First-principles data

SrDy3Mn4Si4 in P4mm by DFT (r2SCAN) (remark: 4f moments left out) → total spin moment per formula unit 0.00 μB
MnCoSi in Pnma by DFT-PBE → total spin moment per formula unit 3.33 μB
TiN (titanium(III) nitride) by MS2 → total spin moment per formula unit 0.00 μB
La2Cu2Cl in P-6m2 by DFT (r2SCAN) → total spin moment per formula unit 0.00 μB